Within r2SCAN meta-GGA, Na3HoSi2O7 in P63/m is found to have a field gradient Vzz (Si) of 2.71 ×10²¹ V/m² and a field gradient's asymmetry (Si) of 0.32.

Cs3CeAc3Te8 in R-3m, no. 166 was studied in r2SCAN+rVV10, where its electrons per atom (filled shells, Cs 5p) equals 6.0, its band centre from the valence band top (filled shells, Cs 5p) equals -8.00 eV, its electrons per atom (filled shells, Ce 5d) equals 2.1, its electrons per atom (filled shells, Ce 4f) equals 1.1, its band centre from the valence band top (filled shells, Ce 4f) equals -0.35 eV and its electrons per atom (filled shells, Ac 6d) equals 1.8.

Within HSE06 hybrid DFT, HfSe2S in P-1 is found to have a calculated least direct gap of 1.29 eV.

Within r2SCAN+SOC, free carriers (electrons) in CsMo3S3 in P63/m, no. 176 (remark: The undoped crystal's own electrons and holes change the coefficient by 10 μV/K or more up to 10²⁰ per cm³ at 300 K, up to 10²⁰ at 600 K and up to 10²⁰ at 900 K, and the second set's often at heavier doping and lower temperature too. Those values hang on the gap, and on giving electrons and holes the same relaxation time. r2SCAN usually makes a gap too narrow. HSE06 gives these bands a gap of 0.02 eV) is found to have a highest power factor over relaxation time (600 K) of 4.5 ×10¹⁰ W/(m K² s) and a highest power factor over relaxation time (900 K) of 2.7 ×10¹⁰ W/(m K² s).

Within r2SCAN meta-GGA, Pt2GaCrO8 in Cmmm, no. 65 is found to have a quadrupole coupling size (Cr) of 24.1 MHz and a highest NQR line (Cr) of 13.1 MHz.

Fe2Ni9Sb in P4/mmm, no. 123 was studied in r2SCAN meta-GGA, where its resistivity times mean free path along worst axis equals 71.5 ×10⁻¹⁶ Ω m².

Mg on Al's site in AlICl6 in P21 was studied in HSE06 hybrid DFT (remark: further charges may be stable), where its transition level above valence band (+1/-1) equals 1.02 eV and its transition level below conduction band (+1/-1) equals 2.40 eV.

Electrons in CuGaSiSe4 in I-4 was studied in r2SCAN+SOC, where its highest power factor over relaxation time (300 K) equals 6.2 ×10¹⁰ W/(m K² s), its highest power factor over relaxation time (600 K) equals 21 ×10¹⁰ W/(m K² s) and its highest power factor over relaxation time (900 K) equals 39 ×10¹⁰ W/(m K² s).

Within r2SCAN meta-GGA, TlScSb2O8 in Cmmm is found to have a calculated band gap of 1.7 eV.

Within r2SCAN meta-GGA, C15H13NO5S in P-1, no. 2 is found to have a r2SCAN gap without the coupling of 1.62 eV.

Within r2SCAN meta-GGA, Mg2Rh4GaSn in P4/mmm is found to have a nearest neighbours (Mg–Rh) of 2.64 Å, a nearest neighbours (Rh–Ga) of 2.64 Å and a nearest neighbours (Rh–Sn) of 2.70 Å.

Within r2SCAN meta-GGA, Cr-site Sn in potassium chromium disulfide in R3m, no. 160 (1-in-7 replacement) is found to have a net spin moment of the cell of 17 μB and a largest spin moment on one atom of 2.925 μB.

MgPdPt in Pm, no. 6 was studied in r2SCAN meta-GGA, where its interband ε2 (0.5 eV) equals 58, its interband ε2 (0.75 eV) equals 51, its interband ε2 (1 eV) equals 36, its interband ε2 (1.25 eV) equals 29, its interband ε2 (1.5 eV) equals 25 and its interband ε2 (2 eV) equals 15.

CaScMg6 in P4/mmm, no. 123 was studied in r2SCAN meta-GGA, where its elastic constant (C11) equals 46.0 GPa, its elastic constant (C12) equals 34.8 GPa, its elastic constant (C13) equals 31.0 GPa, its elastic constant (C33) equals 48.6 GPa, its elastic constant (C44) equals 36.4 GPa and its elastic constant (C66) equals 38.4 GPa.

Within r2SCAN+rVV10, aluminum thiophosphate in P-42c, no. 112 is found to have a mean Bader basin volume (Al) of 5.2 Å³, a mean Bader basin volume (P) of 10.6 Å³ and a mean Bader basin volume (S) of 32.2 Å³.

Within MACE-MPA-0 (machine-learned potential), MoGeO4 in P-421m, no. 113 is found to have an elastic constant C44 of 90.59 GPa, a Poisson's ratio (Hill average) of 0.300, a longitudinal speed of sound in a polycrystal of 7.406 km/s, a transverse speed of sound in a polycrystal of 3.960 km/s and an elastic Debye temperature of 591.9 K.